Simulation summary

Si₆C₈N₃F₁₅ (P3) / PBEsol / unit cell volume: 917.8 Å³ / number of formula units Z: 2